compound; space group; functional; result
ordered Hf0.25Zr0.25Ti0.5Ge0.5Si1.5; C2; PBE; cell volume (24 atoms) 380.3 Å³
ZrSiAs2; Pm; r2SCAN; cell volume (Z = 1) 74.68 Å³
CdSSe2Zn2; I-4m2; PBEsol+D3; cell volume (Z = 2) 275.5 Å³
Sc5Ag4Cd; P4/mmm; HSE06; "cell volume 206.1 Å³; number of atoms in the cell 10"
ferrous niobate; P42/mnm; r2SCAN+U; "cell volume (Z = 2) 209.2 Å³; volume per atom 11.62 Å³"
GaN2Sc; P3m1; SevenNet-l3i5 (machine-learned potential); "cell volume 52.85 Å³; number of formula units Z 1; volume per atom 13.21 Å³"
antifluorite disodium telluride; -; PBE; "cell volume 393.0 Å³; number of formula units Z 4; volume per atom 32.75 Å³"
MoW; C2/m; PET-OMAD-S (machine-learned potential); "cell volume 248.5 Å³; number of formula units Z 8"